Computed values

CsMgScS3 [Cmcm] was studied in r²SCAN+rVV10, where its cell volume V (Z = 4) equals 618.7 Å³.
Sc2HfTe4 [No. 65] was studied in vdW-DF2, where its volume of the unit cell equals 436.6 Å³ and its number of atoms in the cell equals 14.
Within DFT (r2SCAN), La3CoO [No. 62] is found to have a unit-cell volume (20 atoms) of 460.8 Å³.
CaNb4Pd2 [No. 139] was studied in DFT (r2SCAN), where its volume of the conventional unit cell equals 776.2 Å³ and its number of atoms in the cell equals 42.